First-principles data

Calculations on hexagonal Li₂O₂ (P6₃/mmc) with rev-vdW-DF2 yield a unit cell volume of 65.04 Å³, a number of atoms in the cell of 8 and a volume per atom of 8.130 Å³.
Calculations on B2 AgCd with WC yield a volume of the unit cell (2 atoms) of 36.21 Å³ and a volume per atom of 18.10 Å³.
Calculations on triclinic EuPtTiTe₅ (P-1) with r2SCAN yield a unit cell volume (Z = 2) of 508.2 Å³.
Calculations on trigonal AlB₂As₃ (P-3m1) with PBE+D3(BJ) yield a unit cell volume (Z = 2) of 194.6 Å³ and a volume per atom of 16.21 Å³.
With PBEsol, we obtain for monoclinic InGaAs₂ (Cm) a volume of the unit cell of 610.5 Å³ and a number of formula units Z of 6.
With MACE-MPA-0 (machine-learned potential), we obtain for tetragonal Rh₂CuAl (P4/mmm) a cell volume (Z = 1) of 53.43 Å³.
With PET-OMat-S (machine-learned potential), we obtain for Cd8S3Te5 (P3m1) a volume of the unit cell of 517.5 Å³ and a number of formula units Z of 1.
Calculations on trigonal CsRbPtC₂ (P3m1) with HSE12+SOC yield a unit cell volume (5 atoms) of 140.4 Å³ and a volume per atom of 28.08 Å³.
With r²SCAN+U, we obtain for Ni2O(PO4) (I41/amd) a unit-cell volume (Z = 4) of 334.1 Å³.
Calculations on hexagonal Cd₂Bi (P6/mmm) with PBE yield a conventional cell volume of 80.41 Å³ and a number of atoms in the cell of 3.
With TPSS, we obtain for cubic LaAlO3 (Pm-3m) a conventional cell volume of 54.49 Å³ and a number of formula units Z of 1.
Calculations on tetragonal ScAlN₂ (I4₁/amd) with PBEsol yield a unit cell volume of 158.0 Å³ and a number of formula units Z of 4.